G0W0@r²SCAN predicts that chalcopyrite-type ZGP (start: r²SCAN) has a minimum direct G0W0 band gap (r2SCAN starting point) of 2.08 eV and a difference between the direct and fundamental band gaps (G0W0 from r2SCAN) of 0.08 eV. When ZnGeP2 (I-42d) is measured, the smallest direct gap is 2.37 eV (chalcopyrite, 298 K).
G0W0@r²SCAN predicts that Cd4Te2SeS [I-4] has a minimum direct G0W0 band gap (r2SCAN starting point) of 1.69 eV and a difference between the direct and fundamental band gaps (G0W0 from r2SCAN) of 0.00 eV.